{"formula": "Sr(NH2)2", "sg": "I41/amd", "xc": "the static χ⁽²⁾, static, by perturbation theory", "maximum static SHG coefficient for parallel polarizations [pm/V]": 0.00, "static Kurtz–Perry effective NLO coefficient d_KP [pm/V]": 0.00}
{"formula": "Tl2TeCl6", "sg": "Fm-3m", "xc": "the static χ⁽²⁾, static, by perturbation theory", "maximum static SHG coefficient for parallel polarizations [pm/V]": 0.00, "static Kurtz–Perry effective NLO coefficient d_KP [pm/V]": 0.00}